DFT results

crystal & space group & theory & remark & net moment per formula unit [μB] \\
\hline
Al$_{4}$IrRa & Pmma & r²SCAN & - & 0.00 \\
GeLi$_{6}$Se$_{8}$Si$_{2}$Te$_{2}$Zn & P2$_{1}$ & r2SCAN+rVV10 & - & 0.00 \\
GeRu$_{4}$Si & P$\bar{6}$m2 & PBEsol & another spin order may be lower & 1.11 \\
Nb$_{2}$O$_{7}$Tl$_{2}$ & I2$_{1}$2$_{1}$2$_{1}$ & SCAN & - & 0.00 \\
Cs$_{3}$Mn$_{4}$Te$_{6}$ & F222 & PBE & - & 9.00 \\
Ca$_{7}$O$_{18}$Sb$_{2}$Zr$_{3}$ & P1 & r2SCANh & - & 0.00 \\
Cl$_{6}$Cs$_{2}$FeLi & Fm$\bar{3}$m & DD-RSH-CAM & not the ground state & 5.0 \\
CuGa$_{2}$O$_{6}$P & C2 & HSE06 & - & 0.00 \\
O$_{9}$SiSn$_{4}$W & I$\bar{4}$ & r²SCAN & - & 0.00 \\
AsGa$_{2}$InP$_{2}$ & C2 & r2SCAN+rVV10 & - & 0.00 \\
Ba$_{4}$O$_{12}$Ru$_{3}$Zr & R$\bar{3}$m & BEEF-vdW & other calculations of this phase find no net moment & 3.92 \\
Cl$_{6}$Rb$_{2}$Re & Fm$\bar{3}$m & SCAN & other calculations of this phase find no net moment & 3.00 \\
CuGa$_{3}$Y & I4mm & PBEsol & - & 0.00 \\
MnNaO$_{4}$V & Pnma & r2SCAN+U & - & 0.00 \\
NdSb & P4/mmm & r2SCAN+rVV10 & 4f moments left out & 0.00 \\
La$_{3}$SiSn$_{2}$ & Cmcm & r²SCAN & - & 0.00 \\
FHXe & R3m & r2SCAN+rVV10 & - & 0.00 \\
Pr2Zn2I & P-6m2, hexagonal & r²SCAN & 4f moments left out & 0.00 \\
Gd$_{3}$NbSb$_{5}$ & P6$_{3}$/mcm & PBE+U & another spin order may be lower & 7.23 \\
SrBi2 & P21/m & r²SCAN & - & 0.00 \\
Bi$_{2}$Te & P4/nmm & r2SCAN+D4 & - & 0.00 \\
CaCuFeGe2 & I-4m2 & optB88-vdW & not the ground state & 1.92 \\
Ag$_{5}$Rh & P4/mmm & HSEsol & another spin order may be lower & 1.14 \\
CoCrGe2 & P21 & PW91 & another spin order may be lower & 0.89 \\
CoOs$_{3}$Sc$_{2}$ & R$\bar{3}$m & r²SCAN & another spin order may be lower & 1.14 \\
FeO$_{3}$Y & R$\bar{3}$c & r2SCAN+U & - & 0.00 \\
F$_{7}$Fe$_{2}$Mg & P$\bar{1}$ & r2SCAN+U & - & 4.0 \\
KPd$_{2}$ & Cmcm & r²SCAN & - & 0.00 \\
Al$_{4}$Fe$_{3}$Mn & P4/mmm & r²SCAN & - & 0.00 \\
Al$_{2}$MgO$_{6}$Ti & P$\bar{3}$m1 & r²SCAN & - & 0.00 \\
Cl$_{3}$FPb$_{2}$ & P4$_{2}$/mcm & HSE06 & - & 0.00 \\
AuCaMnSi$_{2}$ & I$\bar{4}$m2 & HSE03 & another spin order may be lower & 4.19 \\